First-principles data

When GaIn6Ag10 [P-31m, #162] is calculated with r2SCAN meta-GGA, the EFG tensor eigenvalue Vzz for In is 6.33 ×10²¹ V/m², the indium electric field gradient (EFG) asymmetry parameter is 0.18, the abs(CQ) for In is 118 MHz, the highest nuclear quadrupole resonance frequency of indium is 19.7 MHz, the EFG tensor eigenvalue Vzz for Ga is 2.05 ×10²¹ V/m² and the gallium electric field gradient (EFG) asymmetry parameter is 0.00.
We ran r²SCAN+rVV10 on SrRbSbCl6 [P312, #149] and found that its EFG tensor eigenvalue Vzz for Rb is 0.37 ×10²¹ V/m², its rubidium electric field gradient (EFG) asymmetry parameter is 0.00, its abs(CQ) for Rb is 1.19 MHz, its highest nuclear quadrupole resonance frequency of rubidium is 0.597 MHz, its EFG tensor eigenvalue Vzz for Sr is 2.44 ×10²¹ V/m² and its strontium electric field gradient (EFG) asymmetry parameter is 0.00.
When SnCr8Cu3S16 [R3m, #160] is calculated with r2SCAN meta-GGA, the EFG tensor eigenvalue Vzz for Sn is -0.88 ×10²¹ V/m² and the tin electric field gradient (EFG) asymmetry parameter is 0.00.
When TlGeBrF2 [P2_1/m, #11] is calculated with r²SCAN+rVV10, the EFG tensor eigenvalue Vzz for Br is 19.5 ×10²¹ V/m², the bromine electric field gradient (EFG) asymmetry parameter is 0.01, the abs(CQ) for Br is 146 MHz, the highest nuclear quadrupole resonance frequency of bromine is 72.8 MHz, the EFG tensor eigenvalue Vzz for F is 10.3 ×10²¹ V/m² and the fluorine electric field gradient (EFG) asymmetry parameter is 0.15.
We ran r²SCAN+U on NaAgCuF6 [P42nm] and found that its EFG tensor eigenvalue Vzz for Na is -0.77 ×10²¹ V/m², its sodium electric field gradient (EFG) asymmetry parameter is 0.46, its abs(CQ) for Na is 1.93 MHz, its highest nuclear quadrupole resonance frequency of sodium is 1.00 MHz, its EFG tensor eigenvalue Vzz for Ag is 25.3 ×10²¹ V/m² and its silver electric field gradient (EFG) asymmetry parameter is 0.19.
We ran r2SCAN meta-GGA on Co2FeSc2 [Immm, #71] and found that its EFG tensor eigenvalue Vzz for Co is 4.49 ×10²¹ V/m², its cobalt electric field gradient (EFG) asymmetry parameter is 0.10, its abs(CQ) for Co is 45.6 MHz and its highest nuclear quadrupole resonance frequency of cobalt is 9.76 MHz.
We ran r2SCAN meta-GGA on ZnTi5 [P-62m, #189] and found that its EFG tensor eigenvalue Vzz for Zn is 0.10 ×10²¹ V/m², its zinc electric field gradient (EFG) asymmetry parameter is 0.00, its abs(CQ) for Zn is 0.296 MHz and its highest nuclear quadrupole resonance frequency of zinc is 0.089 MHz.
When YMg2Pd2 [I4/mmm] is calculated with r2SCAN meta-GGA, the EFG tensor eigenvalue Vzz for Pd is -6.66 ×10²¹ V/m², the palladium electric field gradient (EFG) asymmetry parameter is 0.00, the abs(CQ) for Pd is 106 MHz and the highest nuclear quadrupole resonance frequency of palladium is 31.9 MHz.
When In2BaAs [P4mm, #99] is calculated with r²SCAN+rVV10, the EFG tensor eigenvalue Vzz for Ba is 1.80 ×10²¹ V/m², the barium electric field gradient (EFG) asymmetry parameter is 0.00, the abs(CQ) for Ba is 10.3 MHz, the highest nuclear quadrupole resonance frequency of barium is 5.15 MHz, the EFG tensor eigenvalue Vzz for In is 5.52 ×10²¹ V/m² and the indium electric field gradient (EFG) asymmetry parameter is 0.47.
When Cs2SnW3O12 [C2] is calculated with r2SCAN meta-GGA, the EFG tensor eigenvalue Vzz for Cs is -2.26 ×10²¹ V/m², the cesium electric field gradient (EFG) asymmetry parameter is 0.19, the abs(CQ) for Cs is 0.187 MHz, the highest nuclear quadrupole resonance frequency of cesium is 0.040 MHz, the EFG tensor eigenvalue Vzz for Sn is -2.00 ×10²¹ V/m² and the tin electric field gradient (EFG) asymmetry parameter is 0.19.
We ran r2SCAN meta-GGA on K3ReH8 [I-42m] and found that its EFG tensor eigenvalue Vzz for Re is 15.3 ×10²¹ V/m², its rhenium electric field gradient (EFG) asymmetry parameter is 0.00, its abs(CQ) for Re is 719 MHz and its highest nuclear quadrupole resonance frequency of rhenium is 216 MHz.
We ran r2SCAN meta-GGA on Ir2Mn2Ti2GeSi [P-4m2, #115] and found that its EFG tensor eigenvalue Vzz for Ge is 0.21 ×10²¹ V/m² and its germanium electric field gradient (EFG) asymmetry parameter is 0.00.
We ran r2SCAN meta-GGA on Ru2SrGe2 [I4/mmm, #139] and found that its EFG tensor eigenvalue Vzz for Sr is -8.77 ×10²¹ V/m², its strontium electric field gradient (EFG) asymmetry parameter is 0.00, its abs(CQ) for Sr is 64.7 MHz, its highest nuclear quadrupole resonance frequency of strontium is 10.8 MHz, its EFG tensor eigenvalue Vzz for Ru is 6.74 ×10²¹ V/m² and its ruthenium electric field gradient (EFG) asymmetry parameter is 0.00.
When InTi8Sb2 [C2/m, #12] is calculated with r2SCAN meta-GGA, the EFG tensor eigenvalue Vzz for In is -5.19 ×10²¹ V/m², the indium electric field gradient (EFG) asymmetry parameter is 0.80, the abs(CQ) for In is 96.8 MHz, the highest nuclear quadrupole resonance frequency of indium is 15.3 MHz, the EFG tensor eigenvalue Vzz for Sb is 4.11 ×10²¹ V/m² and the antimony electric field gradient (EFG) asymmetry parameter is 0.33.
We ran r²SCAN+rVV10 on Sn2La6AsSe3 [C2/m, #12] and found that its EFG tensor eigenvalue Vzz for As is 1.92 ×10²¹ V/m², its arsenic electric field gradient (EFG) asymmetry parameter is 0.60, its abs(CQ) for As is 14.4 MHz and its highest nuclear quadrupole resonance frequency of arsenic is 7.64 MHz.
When MgNaBr2Cl [Cmcm, #63] is calculated with r2SCAN meta-GGA, the EFG tensor eigenvalue Vzz for Cl is 6.34 ×10²¹ V/m², the chlorine electric field gradient (EFG) asymmetry parameter is 0.81, the abs(CQ) for Cl is 12.5 MHz and the highest nuclear quadrupole resonance frequency of chlorine is 6.92 MHz.
When Zn3AgCu [Pnma, #62] is calculated with r2SCAN meta-GGA, the EFG tensor eigenvalue Vzz for Cu is 1.23 ×10²¹ V/m², the copper electric field gradient (EFG) asymmetry parameter is 0.35, the abs(CQ) for Cu is 6.53 MHz, the highest nuclear quadrupole resonance frequency of copper is 3.33 MHz, the EFG tensor eigenvalue Vzz for Ag is 1.43 ×10²¹ V/m² and the silver electric field gradient (EFG) asymmetry parameter is 0.05.
When high-temperature clinopyroxene CrLiSi2O6 is calculated with r²SCAN+U, the EFG tensor eigenvalue Vzz for Li is -0.105 ×10²¹ V/m², the lithium electric field gradient (EFG) asymmetry parameter is 0.15, the abs(CQ) for Li is 0.102 MHz, the highest nuclear quadrupole resonance frequency of lithium is 0.051 MHz, the EFG tensor eigenvalue Vzz for Cr is 1.14 ×10²¹ V/m² and the chromium electric field gradient (EFG) asymmetry parameter is 0.32.
When Ga2La4N [C2/m, #12] is calculated with r2SCAN meta-GGA, the EFG tensor eigenvalue Vzz for Ga is 5.86 ×10²¹ V/m², the abs(CQ) for Ga is 24.2 MHz and the highest nuclear quadrupole resonance frequency of gallium is 12.2 MHz.
When AuNiF6 [C2/c, #15] is calculated with r²SCAN+U, the EFG tensor eigenvalue Vzz for Ni is 2.55 ×10²¹ V/m², the nickel electric field gradient (EFG) asymmetry parameter is 0.68, the abs(CQ) for Ni is 9.98 MHz and the highest nuclear quadrupole resonance frequency of nickel is 5.36 MHz.
When C18H8N4Se2Te2 [P-1] is calculated with r²SCAN+rVV10, the EFG tensor eigenvalue Vzz for Te is 59.0 ×10²¹ V/m², the tellurium electric field gradient (EFG) asymmetry parameter is 0.96, the EFG tensor eigenvalue Vzz for Se is -38.8 ×10²¹ V/m² and the selenium electric field gradient (EFG) asymmetry parameter is 0.91.
We ran r²SCAN+rVV10 on Ag2OF3 [P-1] and found that its EFG tensor eigenvalue Vzz for O is 16.1 ×10²¹ V/m², its oxygen electric field gradient (EFG) asymmetry parameter is 0.10, its abs(CQ) for O is 9.98 MHz and its highest nuclear quadrupole resonance frequency of oxygen is 2.99 MHz.
We ran r2SCAN meta-GGA on CrVGeC [P-3m1, #164] and found that its EFG tensor eigenvalue Vzz for V is -1.28 ×10²¹ V/m², its vanadium electric field gradient (EFG) asymmetry parameter is 0.00, its abs(CQ) for V is 1.60 MHz, its highest nuclear quadrupole resonance frequency of vanadium is 0.344 MHz, its EFG tensor eigenvalue Vzz for Cr is 0.26 ×10²¹ V/m² and its chromium electric field gradient (EFG) asymmetry parameter is 0.00.
When YSF (yttrium sulfofluoride) [P6_3/mmc, #194] is calculated with r2SCAN meta-GGA, the EFG tensor eigenvalue Vzz for S is 0.87 ×10²¹ V/m², the sulfur electric field gradient (EFG) asymmetry parameter is 0.00, the abs(CQ) for S is 1.46 MHz and the highest nuclear quadrupole resonance frequency of sulfur is 0.732 MHz.